Calculated properties

formula; space group; theory; result
Ba2Se3; Cmc2_1; r2SCAN+rVV10; "rms atomic displacement of barium per Cartesian direction at 298 K 0.137 angstrom; rms atomic displacement of selenium per Cartesian direction at 298 K 0.145 angstrom"
CsGdS2; P6_3/mmc; r2SCAN+rVV10; "rms atomic displacement of cesium per Cartesian direction at 298 K 0.122 angstrom; rms atomic displacement of gadolinium per Cartesian direction at 298 K 0.085 angstrom; rms atomic displacement of sulfur per Cartesian direction at 298 K 0.093 angstrom"